Calculated properties

Calculations on MnSbO2At (P21/m) with r²SCAN+rVV10 yield an energy above the ground-state hull of 97 meV per atom, a mass density of 6.42 g cm⁻³ and a SOC-corrected formation energy of -1.235 eV per atom. With r²SCAN+rVV10, we obtain for ordered Mg0.5Cd0.5Se (Pmn21) an energy above the ground-state hull of 80 meV per atom, a cohesive energy of the solid of 3.16 eV per atom and a mass density of 4.87 g cm⁻³. With r²SCAN+U, we obtain for MgFeV(P2O7)2 (P1) an energy above the ground-state hull of 30 meV per atom and a mass density of 3.09 g cm⁻³. With r²SCAN+U, we obtain for CaCr2(P2O7)2 (P1) an energy above the ground-state hull of 19 meV per atom and a mass density of 3.32 g cm⁻³. Calculations on Al2TeS4 (I4/m) with r2SCAN yield an energy above the ground-state hull of 21 meV per atom, a cohesive energy of the solid of 3.91 eV per atom, a mass density of 3.07 g cm⁻³ and a SOC-corrected formation energy of -0.869 eV per atom. With r2SCAN, we obtain for Sr2ScRuO6 (C2/m) an energy above the ground-state hull of 0.0 meV per atom, a cohesive energy of the solid of 5.87 eV per atom and a mass density of 5.48 g cm⁻³. Calculations on CdMnIn2Cl6 (R-3) with r²SCAN+U+rVV10 yield an energy above the ground-state hull of 31 meV per atom and a mass density of 3.94 g cm⁻³. Calculations on AcPuO5 (Immm) with r2SCAN yield an energy above the ground-state hull of 41 meV per atom, a cohesive energy of the solid of 5.89 eV per atom, a mass density of 7.32 g cm⁻³ and a SOC-corrected formation energy of -2.978 eV per atom.